Calculated properties

At the r²SCAN + SOC level, electrons in Ba8In8O19 [Cm, monoclinic] shows a Seebeck coefficient at 900 K (doping 1e+18 per cm³) of -560 μV/K, a Seebeck coefficient at 900 K (doping 1e+19 per cm³) of -363 μV/K, a Seebeck coefficient at 900 K (doping 1e+20 per cm³) of -176 μV/K and a Seebeck coefficient at 900 K (doping 1e+21 per cm³) of -27 μV/K.
According to r²SCAN+rVV10 with HSE06 band edges, interstitial Te in NaPrTe2 [Fd-3m] (remark: 4f levels left out) has a transition level above valence band (+2/0) of 0.42 eV and a transition level below conduction band (+2/0) of 1.21 eV.
According to DFT-r2SCAN, Y6CoRh5 [Cmmm, orthorhombic] has a volume of 19.9 Å³/atom.
According to DFT-r2SCAN, Zr2GeC MAX phase [P63/mmc, hexagonal] has a states at the Fermi level of 0.39 per eV per atom.